First-principles data

At the r²SCAN level, Ba<sub>2</sub>Au<sub>2</sub>Zn<sub>15</sub> (space group R-3m) shows a ⟨V<sub>Bader</sub>⟩(Ba) of 24.7 Å^3, a ⟨V<sub>Bader</sub>⟩(Au) of 21.8 Å^3 and a ⟨V<sub>Bader</sub>⟩(Zn) of 16.3 Å^3. At the r²SCAN level, Pb<sub>5</sub>S<sub>3</sub>Te<sub>2</sub> (space group I-4m2) shows an average volume per atom of 36.1 Å³/atom. At the r²SCAN level, BaCaInGa (space group F-43m) shows a ΔH<sub>f</sub> of -0.43 eV atom⁻¹. According to SevenNet-l3i5 (machine-learned potential), FeCuSi (space group Cmcm) has an average volume per atom of 12.0 Å³/atom. At the r²SCAN+rVV10 level, KBaTaS<sub>4</sub> (space group P2<sub>1</sub>/m) shows a Bader partial charge averaged over K sites of 0.85 e, a Bader partial charge averaged over Ba sites of 1.50 e, a Bader partial charge averaged over Ta sites of 2.03 e and a Bader partial charge averaged over S sites of -1.10 e. At the r²SCAN level, VW<sub>5</sub>Mo<sub>6</sub>(001) surface (space group Immm) (13.3-Å-thick slab) shows a surface formation energy of 3.24 J m⁻². According to B1WC, Ga<sub>3</sub>B<sub>2</sub>As<sub>5</sub> (space group Imm2) has a computed lowest direct bandgap of 1.479 eV. At the DD-r²SCANH level, Na4BaP2 (space group R-3m) (on the lattice of Na4RaP2) shows a computed lowest direct bandgap of 1.902 eV. At the HSE06 level, Na2CaOsCl8 (space group P2/m) shows a computed band gap E<sub>g</sub> of 1.88 eV. According to HSE06, melilite-type Ca<sub>2</sub>MgGe<sub>2</sub>O<sub>7</sub> has a computed smallest direct gap of 5.51 eV and a computed E<sub>g</sub> (with SOC) of 5.39 eV. According to r²SCAN+U, Sr<sub>2</sub>MnUO<sub>6</sub> (space group P2<sub>1</sub>/c) has a density of states effective mass for electrons of 27 m₀, an effective DOS N<sub>c</sub> (T = 300 K) of 3.6e+21 cm^-3, a gap to the next-higher conduction band in the same spin channel of 0.00 eV, an energy separation to the opposite-spin conduction band minimum of 0.14 eV, a hole effective mass m<sub>p</sub>* of 3.6 m₀ and a valence-band density-of-states effective mass of 5.4 m₀. According to r²SCAN+rVV10, hauerite (MnS<sub>2</sub>) (remark: in its own antiferromagnetic order) has a net magnetization of 0.00 Bohr magnetons per atom. According to r²SCAN+rVV10, RbCdNpTe<sub>3</sub> (space group P2<sub>1</sub>/m) has a J<sub>s</sub> of 0.21 T. According to r²SCAN+rVV10, I-4 Ti3Ge(101) on R-3 Pd20Te7(10-11) has a work of separation per unit area of 3.92 J m⁻², a shortest film–substrate distance of 2.49 Å and a ΔΦ (film relative to the substrate) of -1.11 eV. At the r²SCAN level, B2SO6 (space group Ibam) shows a minimum boron–oxygen bond distance d<sub>min</sub> of 1.37 Å and a minimum sulfur–oxygen bond distance d<sub>min</sub> of 1.48 Å. According to r²SCAN, Si3GeC2 (space group Cmc21) has an average volume per atom of 13.2 Å³/atom.